DFT results

Q: What does SevenNet-0 (machine-learned potential) give for Ag3BO3 in R32?
A: The volume of the unit cell (hexagonal axes, 21 atoms) is 293.3 Å³.

Q: What does SevenNet-l3i5 (machine-learned potential) give for Y3NiZn2Al3 in P-62m?
A: The volume of the unit cell (Z = 1) is 177.8 Å³.

Task: estimate the DFT-PBEsol result for VGe2 in P6_222.
Answer: volume of the unit cell (9 atoms) 127.9 Å³

Q: What does RPBE give for NiO in R-3m?
A: The volume of the unit cell (hexagonal axes, Z = 3) is 57.29 Å³.

Task: estimate the r²SCAN+rVV10 result for RhBi6 in R-3m.
Answer: volume of the unit cell (hexagonal axes, 21 atoms) 656.7 Å³

Task: estimate the DFT-r2SCAN result for MnP-type RhSi.
Answer: volume of the unit cell (Z = 4) 109.2 Å³

Task: estimate the PET-MAD-S 1.6 (machine-learned potential) result for Pt2Pd2GeSi3 in Pm.
Answer: volume of the unit cell 244.4 Å³ and number of atoms in the cell 16

Task: estimate the DFT-r2SCAN result for La11ScZn12Si12 in R32.
Answer: volume of the unit cell (hexagonal axes) 2393 Å³ and number of formula units Z 3

Q: What does PET-OMat-S (machine-learned potential) give for CuGe2Sb3 in Cm?
A: The volume of the unit cell is 345.8 Å³, the number of formula units Z is 2 and the volume per atom is 28.82 Å³.

Q: What does r²SCAN+rVV10 give for ScCr2VO6 in R3?
A: The volume of the unit cell (hexagonal axes, 30 atoms) is 304.8 Å³.

Q: What does PET-MAD-S 1.6 (machine-learned potential) give for silver subfluoride (Ag2F)?
A: The volume of the unit cell (3 atoms) is 44.51 Å³.

Task: estimate the DFT-HSE06 result for AlH3 in Pnnm.
Answer: volume of the unit cell 228.5 Å³ and number of atoms in the cell 24

Task: estimate the optB86b-vdW result for Rb2CAs2 in C2/m.
Answer: volume of the unit cell (Z = 2) 341.5 Å³

Q: What does DFT-r2SCAN give for BeSiO3 in Aem2?
A: The volume of the unit cell is 209.8 Å³, the number of atoms in the cell is 20 and the volume per atom is 10.49 Å³.

Task: estimate the DFT-PBEsol result for ordered In0.125Ga0.875Sb in F-43m.
Answer: volume of the unit cell (64 atoms) 1878 Å³

Task: estimate the DFT-PBEsol result for Ga5NP2As2 in R3m.
Answer: volume of the unit cell (hexagonal axes) 579.5 Å³, number of formula units Z 3 and volume per atom 19.32 Å³

Q: What does PET-MAD-S 1.6 (machine-learned potential) give for Pb2HfNbO6 in P4/mmm?
A: The volume of the unit cell (10 atoms) is 136.9 Å³.

Q: What does DFT-PBE give for Sn2LaTaO6 in R-3?
A: The volume of the unit cell (hexagonal axes, 30 atoms) is 474.1 Å³.

Q: What does r²SCAN+rVV10 give for LiSr3AlSb2Se2 in P2/m?
A: The volume of the unit cell (Z = 2) is 519.3 Å³ and the volume per atom is 28.85 Å³.

Q: What does DFT-PBEsol give for Hf2TiN2O in I4/mmm?
A: The volume of the unit cell (12 atoms) is 129.4 Å³.

Task: estimate the r²SCAN+D3(BJ)-ATM+SOC result for AuRhS2 in R-3m.
Answer: volume of the unit cell (hexagonal axes, 12 atoms) 225.0 Å³

Q: What does PET-MAD-S 1.6 (machine-learned potential) give for ordered AlP0.25As0.75 in Cm?
A: The volume of the unit cell (16 atoms) is 356.9 Å³ and the volume per atom is 22.31 Å³.

Q: What does DFT-PBEsol give for La3BiO6 in R-3?
A: The volume of the unit cell (hexagonal axes) is 1065 Å³ and the number of atoms in the cell is 60.

Task: estimate the PBE+SOC result for zinc-blende SiGe in F-43m.
Answer: volume of the unit cell 176.9 Å³ and number of formula units Z 4